Simulation summary

We ran r2SCAN+rVV10 on Li₂GeS₃ (lithium metathiogermanate) in Cmc2₁ and found that its mass density is 2.51 g/cm3, its formation energy with respect to competing phases is -20 meV per atom and its E_coh per atom is 3.78 eV per atom.

We ran r2SCAN on GeLaPtRhSi in P4/nmm and found that its mass density is 9.66 g/cm3, its E_coh per atom is 5.73 eV per atom and its DOS at the Fermi level is 0.578 per eV per atom.

We ran r2SCAN on LuYAl2O6 in Pmc21 and found that its mass density is 6.84 g/cm3 and its E_coh per atom is 6.89 eV per atom.

We ran r2SCAN+rVV10 on ordered ThBr₀.₅Cl₁.₅ in P3m1 and found that its mass density is 6.74 g/cm3 and its E_coh per atom is 5.03 eV per atom.

When InNbS₂ in P-6m2 is calculated with r2SCAN+rVV10, the mass density is 5.53 g/cm3, the formation energy with respect to competing phases is -34 meV per atom, the E_coh per atom is 4.95 eV per atom and the DOS at the Fermi level is 0.35 per eV per atom.

When BaScSeSn in Cmcm is calculated with r2SCAN, the mass density is 5.33 g/cm3, the E_coh per atom is 4.36 eV per atom and the DOS at the Fermi level is 0.401 per eV per atom.

We ran r2SCAN on Li₂NaSm₂Tl₄ in I4/mmm and found that its mass density is 8.59 g/cm3, its formation energy with respect to competing phases is 54 meV per atom and its DOS at the Fermi level is 0.48 per eV per atom.

We ran r2SCAN on BLa₃O₉W in P6₃ and found that its mass density is 6.60 g/cm3, its formation energy with respect to competing phases is -17 meV per atom and its E_coh per atom is 7.00 eV per atom.